Computed values

DFT-r2SCAN run on thallium indium sulfide TlInS2 (space group #15) finished: unit-cell volume = 1821 Å³, number of formula units Z = 16
DFT-r2SCAN run on Sc-Pt-Pd compound Sc2PtPd (space group #225) finished: unit cell volume = 284.0 Å³, number of formula units Z = 4
DFT (LDA) run on As2Se2IBr (space group #6) finished: cell volume = 161.2 Å³, number of formula units Z = 1
r2SCAN-L run on W2SiP (space group #99) finished: unit cell volume = 56.28 Å³, number of atoms in the cell = 4